- monoclinic HfO2 in P21/c, Ba on Hf's site next to Sn on Hf's site: PBE0 (remark: some electrons of Ba_Hf–Sn_Hf(-4) may be the host's own; the host may rearrange around Ba_Hf–Sn_Hf(-4)) pair binding energy (Ba_Hf[2−] + Sn_Hf[2−] ⇌ (Ba_Hf–Sn_Hf)[4−], energy released on pairing) -0.49 eV
- α-quartz silica in P3221, no. 154, B-for-Si substitution neighboring a N-for-O substitution (B_Si–N_O): r2SCAN meta-GGA pair binding energy (B_Si[0] + N_O[1+] ⇌ (B_Si–N_O)[1+], energy released on pairing) 2.51 eV, pair binding energy (B_Si[0] + N_O[0] ⇌ (B_Si–N_O)[0], energy released on pairing) 1.37 eV, pair binding energy (B_Si[1−] + N_O[0] ⇌ (B_Si–N_O)[1−], energy released on pairing) 0.22 eV, pair binding energy (B_Si[1−] + N_O[1−] ⇌ (B_Si–N_O)[2−], energy released on pairing) -1.76 eV